crystal & symmetry & method & cell volume (Z = 2) [Å³] & volume per atom [Å³] \\
\hline
CaY3ScSi3 & P-6c2 & r2SCAN meta-GGA & 381.9 & 23.87 \\